First-principles data

chalcopyrite MgSiAs₂ was studied in r²SCAN, where its specific heat capacity at 300 K equals 0.440 J/g·K.
Within r²SCAN, Sr3SiO5 (P4/ncc) is found to have a specific heat capacity at 300 K of 0.477 J/g·K.